Simulation summary

compound, symmetry, system, theory, remark, result, observed
bixbyite-type Al2O3, -, -, DFT (r2SCAN), -, bulk modulus B_0 235 GPa, "Al2O3 (phase not stated): bulk modulus = 252.1 GPa (adiabatic, ultrasonic)"
Hf6Al3CN2, "C2/m, no. 12", -, DFT-PBEsol, without LO-TO splitting, ω_max(Γ) 645 cm-1, -
CdGa2Po4, "I-4, no. 82", -, r2SCAN+rVV10, -, energy above hull (E_hull) 0.0 meV atom⁻¹; atomization energy per atom 2.70 eV per atom; density ρ 7.45 g/cc; formation energy E_f calculated with spin–orbit coupling (SOC) -0.169 eV per atom, -
MoSi2O7, "I212121, no. 24", -, r2SCAN+rVV10, -, net magnetization 0.00 μB per atom, -
V3(PO4)2, "P-1, no. 2", -, hybrid DFT (HSE06), -, computed direct band gap 3.26 eV, -
Li4CuZnSi2, "P-4m2, no. 115", -, DFT (r2SCAN), -, shear modulus G 56 GPa; elastic modulus 131 GPa, -
Sr2Sb2O5, "C2/m, no. 12", -, N12, -, total (electronic + ionic) dielectric constant 16.7, -
MgAu2F8, "P21/c, no. 14", "substitutional O on the F site (O_F), 4e site (0.07, 0.1, 0.19)", r2SCAN with HSE06 band edges, -, zero-phonon transition energy for hole capture by the q = -1 defect 3.57 eV; Franck–Condon shift for hole capture at charge -1 0.56 eV; avg. phonon energy (h⁺ capture at q = -1) 56 meV; lower bound on the electron–phonon coupling strength (Huang–Rhys S) for hole capture at defect charge -1 9.9; classical energy barrier for hole capture by multiphonon emission at charge -1 4.07 eV; luminescence band maximum for radiative capture of a hole by the defect with charge -1 3.01 eV, -
V2AlC MAX phase, "P63/mmc, no. 194", (10-10) plane strained biaxially by -0.5%, vdW-DF-cx, -, cell volume per atom 11.7 A^3/atom, -
trigonal PtSe2(0001) on top of cubic RbHgF3(100), -, -, r2SCAN+rVV10, this method failed a lab check: work of separation, ideal work of separation (W_sep) 0.57 J m-2, -
Zr4GaSb, "P4/mcc, no. 124", "neutral Sb-site vacancy (V_Sb), 24-atom supercell, elemental reference states", DFT-PBEsol, -, formation energy 2.48 eV, -
MnSb4S7, "C2/m, no. 12", -, r2SCAN+rVV10, has imaginary modes; without LO-TO splitting, ω_max(Γ) 323 cm-1, -